Computed values

PBEsol predicts that Ti2CuAl8 (P4/mmm) has a volume of the unit cell (Z = 1) of 170.4 Å³.
BEEF-vdW predicts that AgInSn (I4mm) has a conventional cell volume of 148.2 Å³ and a number of atoms in the cell of 6.
HSE06 predicts that LiCdBO3 (P-1) has a unit cell volume (12 atoms) of 133.0 Å³.
r2SCAN predicts that Ni3TeO6 (R-3) has a volume of the conventional unit cell (hexagonal axes, Z = 6) of 619.2 Å³.
SevenNet-0 (machine-learned potential) predicts that In2TeS (Pmn21) has a unit cell volume of 229.5 Å³, a number of atoms in the cell of 8 and a volume per atom of 28.68 Å³.
r2SCAN+rVV10 gives CdInGaTe2Se2 (C2) a unit-cell volume (Z = 2) of 429.2 Å³.
PBE predicts that perovskite SmCrO3 has a unit-cell volume of 229.6 Å³ and a number of formula units Z of 4.
PBEsol gives Ga5AlP5N (Cm) a cell volume V of 438.9 Å³ and a number of atoms in the cell of 24.